We ran r2SCAN on YFe2C2 (space group Fddd) and found that its energy above the convex hull is 121 meV atom⁻¹, its cohesive energy is 5.86 eV atom⁻¹, its DOS at the Fermi level is 0.61 per eV per atom, its bare electronic specific heat coefficient γ is 7.15 mJ/(mol K²) and its density is 6.75 g/cm³. We ran r2SCAN on YGaSn (space group P3m1) and found that its energy above the convex hull is 81 meV atom⁻¹, its cohesive energy is 4.03 eV atom⁻¹, its DOS at the Fermi level is 0.05 per eV per atom, its bare electronic specific heat coefficient γ is 0.33 mJ/(mol K²), its density is 6.31 g/cm³ and its spin-orbit-corrected formation energy per atom is -0.626 eV atom⁻¹. We ran r2SCAN on YbAg2Se2 (space group P-3m1) and found that its energy above the convex hull is 50 meV atom⁻¹, its cohesive energy is 3.53 eV atom⁻¹, its DOS at the Fermi level is 0.30 per eV per atom, its bare electronic specific heat coefficient γ is 3.60 mJ/(mol K²), its density is 7.93 g/cm³ and its spin-orbit-corrected formation energy per atom is -0.953 eV atom⁻¹. When La2Pd3Ge5 (space group Ibam) is calculated with r2SCAN, the energy above the convex hull is 0.0 meV atom⁻¹, the cohesive energy is 4.78 eV atom⁻¹, the DOS at the Fermi level is 0.36 per eV per atom, the bare electronic specific heat coefficient γ is 8.5 mJ/(mol K²) and the density is 8.15 g/cm³. When ScCoZn2 (space group Cmcm) is calculated with r2SCAN, the energy above the convex hull is 98 meV atom⁻¹, the cohesive energy is 3.14 eV atom⁻¹, the DOS at the Fermi level is 0.46 per eV per atom, the bare electronic specific heat coefficient γ is 4.36 mJ/(mol K²) and the density is 6.39 g/cm³. When ScMn2Ga5 (space group I4/mmm) is calculated with r2SCAN, the energy above the convex hull is 6 meV atom⁻¹, the cohesive energy is 3.45 eV atom⁻¹, the DOS at the Fermi level is 0.30 per eV per atom, the bare electronic specific heat coefficient γ is 5.60 mJ/(mol K²) and the density is 6.73 g/cm³. We ran r2SCAN on Chevrel-phase TlMo6Se8 and found that its energy above the convex hull is 44 meV atom⁻¹, its cohesive energy is 4.34 eV atom⁻¹, its DOS at the Fermi level is 0.59 per eV per atom, its bare electronic specific heat coefficient γ is 20.8 mJ/(mol K²), its density is 7.02 g/cm³ and its spin-orbit-corrected formation energy per atom is -0.593 eV atom⁻¹. We ran r2SCAN on Sr2Au4Ge3Sb (space group P-4m2) and found that its energy above the convex hull is 67 meV atom⁻¹, its cohesive energy is 3.66 eV atom⁻¹, its DOS at the Fermi level is 0.36 per eV per atom, its bare electronic specific heat coefficient γ is 8.6 mJ/(mol K²), its density is 9.57 g/cm³ and its spin-orbit-corrected formation energy per atom is -0.529 eV atom⁻¹. When Cr2Th3N6 (space group I4/mmm) is calculated with r2SCAN, the energy above the convex hull is 9 meV atom⁻¹, the cohesive energy is 6.35 eV atom⁻¹, the DOS at the Fermi level is 0.24 per eV per atom, the bare electronic specific heat coefficient γ is 6.2 mJ/(mol K²), the density is 10.15 g/cm³ and the spin-orbit-corrected formation energy per atom is -1.479 eV atom⁻¹. When Sc3Ni8Sb (space group R3m) is calculated with r2SCAN, the energy above the convex hull is 94 meV atom⁻¹, the cohesive energy is 4.74 eV atom⁻¹, the DOS at the Fermi level is 0.76 per eV per atom, the bare electronic specific heat coefficient γ is 21.6 mJ/(mol K²), the density is 7.49 g/cm³ and the spin-orbit-corrected formation energy per atom is -0.422 eV atom⁻¹. We ran r2SCAN on Hf3V3N (space group Fd-3m) and found that its energy above the convex hull is 4 meV atom⁻¹, its cohesive energy is 6.01 eV atom⁻¹, its DOS at the Fermi level is 0.81 per eV per atom, its bare electronic specific heat coefficient γ is 13.30 mJ/(mol K²), its density is 10.69 g/cm³ and its spin-orbit-corrected formation energy per atom is -0.600 eV atom⁻¹. When GdRhI (space group P-3m1) is calculated with r2SCAN+rVV10, the energy above the convex hull is 10 meV atom⁻¹, the cohesive energy is 4.98 eV atom⁻¹, the DOS at the Fermi level is 0.11 per eV per atom, the bare electronic specific heat coefficient γ is 0.78 mJ/(mol K²), the density is 7.35 g/cm³ and the spin-orbit-corrected formation energy per atom is -1.116 eV atom⁻¹. When Y2Rh3GaGe4 (space group P-4m2) is calculated with r2SCAN, the energy above the convex hull is 86 meV atom⁻¹, the cohesive energy is 5.07 eV atom⁻¹, the DOS at the Fermi level is 0.41 per eV per atom, the bare electronic specific heat coefficient γ is 9.6 mJ/(mol K²) and the density is 7.88 g/cm³. When La2Ni4SnGe3 (space group P-4m2) is calculated with r2SCAN, the energy above the convex hull is 16 meV atom⁻¹, the cohesive energy is 4.79 eV atom⁻¹, the DOS at the Fermi level is 0.65 per eV per atom, the bare electronic specific heat coefficient γ is 15.4 mJ/(mol K²), the density is 7.91 g/cm³ and the spin-orbit-corrected formation energy per atom is -0.656 eV atom⁻¹. We ran r2SCAN on VNi6Sn (space group P4/mmm) and found that its energy above the convex hull is 12 meV atom⁻¹, its cohesive energy is 4.65 eV atom⁻¹, its DOS at the Fermi level is 0.60 per eV per atom, its bare electronic specific heat coefficient γ is 11.36 mJ/(mol K²), its density is 9.25 g/cm³ and its spin-orbit-corrected formation energy per atom is -0.167 eV atom⁻¹. When K2Pd2PaS4 (space group C2/m) is calculated with r2SCAN, the energy above the convex hull is 45 meV atom⁻¹, the cohesive energy is 4.45 eV atom⁻¹, the DOS at the Fermi level is 0.18 per eV per atom, the bare electronic specific heat coefficient γ is 3.78 mJ/(mol K²), the density is 5.23 g/cm³ and the spin-orbit-corrected formation energy per atom is -1.327 eV atom⁻¹. We ran r2SCAN on Cu5Au7 (space group C2/m) and found that its energy above the convex hull is 32 meV atom⁻¹, its cohesive energy is 3.64 eV atom⁻¹, its DOS at the Fermi level is 0.27 per eV per atom, its bare electronic specific heat coefficient γ is 7.6 mJ/(mol K²), its density is 15.52 g/cm³ and its spin-orbit-corrected formation energy per atom is -0.027 eV atom⁻¹. We ran r2SCAN on Ni3RhPt2 (space group P4/mmm) and found that its energy above the convex hull is 21 meV atom⁻¹, its cohesive energy is 5.20 eV atom⁻¹, its DOS at the Fermi level is 0.94 per eV per atom, its bare electronic specific heat coefficient γ is 13.26 mJ/(mol K²), its density is 14.34 g/cm³ and its spin-orbit-corrected formation energy per atom is -0.069 eV atom⁻¹. We ran r2SCAN on SrRh3Ge2 (space group P6/mmm) and found that its energy above the convex hull is 0.0 meV atom⁻¹, its cohesive energy is 5.07 eV atom⁻¹, its DOS at the Fermi level is 0.32 per eV per atom, its bare electronic specific heat coefficient γ is 4.56 mJ/(mol K²) and its density is 8.52 g/cm³. We ran r2SCAN on TiVWAl (space group F-43m) and found that its energy above the convex hull is 40 meV atom⁻¹, its cohesive energy is 5.47 eV atom⁻¹, its DOS at the Fermi level is 0.29 per eV per atom, its bare electronic specific heat coefficient γ is 2.72 mJ/(mol K²), its density is 8.49 g/cm³ and its spin-orbit-corrected formation energy per atom is -0.224 eV atom⁻¹. We ran r2SCAN on La2Rh4AuAs3 (space group P-4m2) and found that its energy above the convex hull is 80 meV atom⁻¹, its cohesive energy is 5.08 eV atom⁻¹, its DOS at the Fermi level is 0.38 per eV per atom, its bare electronic specific heat coefficient γ is 8.9 mJ/(mol K²), its density is 9.75 g/cm³ and its spin-orbit-corrected formation energy per atom is -0.915 eV atom⁻¹. When AuSb2 (space group Cmcm) is calculated with r2SCAN+rVV10, the energy above the convex hull is 42 meV atom⁻¹, the cohesive energy is 3.15 eV atom⁻¹, the DOS at the Fermi level is 0.42 per eV per atom, the bare electronic specific heat coefficient γ is 3.00 mJ/(mol K²), the density is 9.90 g/cm³ and the spin-orbit-corrected formation energy per atom is -0.026 eV atom⁻¹. As measured, AuSb2 (Pa-3) has a formation enthalpy of -19.46 kJ/mol, or -0.06723 eV/atom (298 K). As measured, AuSb2 (aurostibite, Pa-3) has a density of 9.98 g/cm³ (synthetic). When Sr8SbP4 (space group C2/m) is calculated with r2SCAN+rVV10, the energy above the convex hull is 138 meV atom⁻¹, the cohesive energy is 3.62 eV atom⁻¹, the DOS at the Fermi level is 0.12 per eV per atom, the bare electronic specific heat coefficient γ is 3.8 mJ/(mol K²), the density is 2.96 g/cm³ and the spin-orbit-corrected formation energy per atom is -1.121 eV atom⁻¹. We ran r2SCAN on Ba2AgZn3Ge4 (space group P-4m2) and found that its energy above the convex hull is 34 meV atom⁻¹, its cohesive energy is 3.08 eV atom⁻¹, its DOS at the Fermi level is 0.31 per eV per atom, its bare electronic specific heat coefficient γ is 7.4 mJ/(mol K²) and its density is 6.56 g/cm³. When Ra6S5 (space group C2/m) is calculated with r2SCAN+rVV10, the energy above the convex hull is 47 meV atom⁻¹, the cohesive energy is 4.34 eV atom⁻¹, the DOS at the Fermi level is 0.34 per eV per atom, the bare electronic specific heat coefficient γ is 8.8 mJ/(mol K²), the density is 5.84 g/cm³ and the spin-orbit-corrected formation energy per atom is -2.034 eV atom⁻¹. We ran r2SCAN on PtAl4Si (space group R-3m) and found that its energy above the convex hull is 12 meV atom⁻¹, its cohesive energy is 4.61 eV atom⁻¹, its DOS at the Fermi level is 0.29 per eV per atom, its bare electronic specific heat coefficient γ is 4.14 mJ/(mol K²), its density is 5.24 g/cm³ and its spin-orbit-corrected formation energy per atom is -0.490 eV atom⁻¹. We ran r2SCAN on Cu3ZnGe (space group R-3m) and found that its energy above the convex hull is 76 meV atom⁻¹, its cohesive energy is 3.39 eV atom⁻¹, its DOS at the Fermi level is 0.24 per eV per atom, its bare electronic specific heat coefficient γ is 2.85 mJ/(mol K²) and its density is 7.86 g/cm³. We ran r2SCAN on Ba2GaSn6 (space group Fm-3m) and found that its energy above the convex hull is 125 meV atom⁻¹, its cohesive energy is 3.29 eV atom⁻¹, its DOS at the Fermi level is 0.40 per eV per atom, its bare electronic specific heat coefficient γ is 8.46 mJ/(mol K²), its density is 6.24 g/cm³ and its spin-orbit-corrected formation energy per atom is -0.353 eV atom⁻¹. We ran r2SCAN on Ta2VW5 (space group I4/mmm) and found that its energy above the convex hull is 49 meV atom⁻¹, its cohesive energy is 7.62 eV atom⁻¹, its DOS at the Fermi level is 0.47 per eV per atom, its bare electronic specific heat coefficient γ is 8.88 mJ/(mol K²), its density is 17.28 g/cm³ and its spin-orbit-corrected formation energy per atom is -0.064 eV atom⁻¹. We ran r2SCAN on BaNiGe (space group P213) and found that its energy above the convex hull is 0.0 meV atom⁻¹, its cohesive energy is 4.07 eV atom⁻¹, its DOS at the Fermi level is 0.24 per eV per atom, its bare electronic specific heat coefficient γ is 1.68 mJ/(mol K²) and its density is 6.31 g/cm³. We ran r2SCAN on Sc2Mn2Ge2C (space group I4/mmm) and found that its energy above the convex hull is 0.0 meV atom⁻¹, its cohesive energy is 4.88 eV atom⁻¹, its DOS at the Fermi level is 0.44 per eV per atom, its bare electronic specific heat coefficient γ is 7.28 mJ/(mol K²) and its density is 5.40 g/cm³. When CrMn2InN (space group P4/mmm) is calculated with r2SCAN, the energy above the convex hull is 52 meV atom⁻¹, the cohesive energy is 3.74 eV atom⁻¹, the DOS at the Fermi level is 0.47 per eV per atom, the bare electronic specific heat coefficient γ is 5.50 mJ/(mol K²) and the density is 7.15 g/cm³.